DFT results

We ran PBEsol on TiHf3B8 (P6/mmm) and found that its compression modulus is 264 GPa.